Calculated properties

orthorhombic LaCrO3 (space group No. 62); DFT-PBE; conventional cell volume (Z = 4): 238.2 Å³
monoclinic Cs2FeCl5 (space group No. 14); r2SCAN+U+rVV10; conventional cell volume (Z = 4): 1075 Å³
rhombohedral RbOsF6 (space group No. 166); SevenNet-l3i5 (machine-learned potential); conventional cell volume (hexagonal axes): 420.2 Å³; number of formula units Z: 3; volume per atom: 17.51 Å³
monoclinic CsRb2Br3F6 (space group No. 12); PBEsol+D3; conventional cell volume (Z = 2): 654.6 Å³
orthorhombic La2Lu4IrTe2 (space group No. 38); optPBE-vdW; conventional cell volume (Z = 2): 504.2 Å³; volume per atom: 28.01 Å³
rock-salt SrTe (space group Fm-3m); PET-OMAD-S (machine-learned potential); conventional cell volume (8 atoms): 288.5 Å³
monoclinic Al2TaO5 (space group No. 14); DFT-r2SCAN; conventional cell volume (Z = 8): 596.5 Å³
L12 Fe3Pt (space group No. 221); DFT-PBEsol; conventional cell volume (4 atoms): 49.32 Å³
In2GaAl2As5 (space group R3m); PET-MAD-S 1.6 (machine-learned potential); conventional cell volume (hexagonal axes): 751.6 Å³; number of formula units Z: 3
monoclinic Mg3CdHgSeTe4 (space group No. 8); DFT (LDA); conventional cell volume: 639.4 Å³; number of formula units Z: 2; volume per atom: 31.97 Å³
cubic TiCuIrAl (space group No. 216); DFT (LDA); conventional cell volume: 214.4 Å³; number of formula units Z: 4
orthorhombic CsPbBr3; SevenNet-0 (machine-learned potential); conventional cell volume (Z = 4): 815.4 Å³
orthorhombic PbSn3O8 (space group No. 65); MACE-MPA-0 (machine-learned potential); conventional cell volume: 314.4 Å³; number of formula units Z: 2
Ca3W2O3N4 (space group Cmc21); rev-vdW-DF2; conventional cell volume (48 atoms): 614.9 Å³
K8Sb5P (space group Cm); PBE+D3(BJ); conventional cell volume (28 atoms): 1041 Å³
orthorhombic AgHg2CdInTeS4 (space group No. 20); r2SCAN+rVV10; conventional cell volume (40 atoms): 1062 Å³; volume per atom: 26.56 Å³